formula & space group & case & method & remark & formation energy with Fermi level in mid gap [eV] \\
\hline
α-Al$_2$O$_3$ & R-3c, no. 167 & substitutional N impurity at the O site, defect formation energy minimized over growth conditions & r2SCAN with HSE06 band edges & further charges may be stable & 1.58 \\
stibnite-type Bi$_2$S$_3$ & - & substitutional O impurity at the S site, 4c site (0.21, 0.25, 0.31), most favorable growth conditions for this defect & r2SCAN+rVV10 with HSE06 band edges & further charges may be stable & 0.54 \\
cubic BaF$_2$ & Fm-3m, no. 225 & substitutional Cl impurity at the F site, defect formation energy minimized over growth conditions & r2SCAN with HSE06 band edges & further charges may be stable & 1.33 \\
Ca3In2Si3O12 & Ia-3d & La on Ca's site, in the growth that favours it most & r2SCAN with HSE06 band edges & further charges may be stable & -0.25 \\
SrAu$_2$S$_2$ & I4$_1$/amd, no. 141 & substitutional Li impurity at the Sr site, defect formation energy minimized over growth conditions & r2SCAN+rVV10 with HSE06 band edges & - & 0.31 \\
Mg3BiN & Pm-3m & N vacancy, in the growth that favours it most & r2SCAN with HSE06 band edges & further charges may be stable & -0.05 \\
pseudowollastonite (CaSiO$_3$) & C2/c, no. 15 & substitutional La impurity at the Ca site, Wyckoff 4a (0, 0, 0), at the chemical potential limit that most favors the defect & r2SCAN with HSE06 band edges & further charges may be stable & -0.83 \\
tetradymite-type Sb$_2$Te$_2$Se & - & Se-on-Sb antisite defect, defect formation energy minimized over growth conditions & r2SCAN+rVV10 with HSE06 band edges & - & 1.02 \\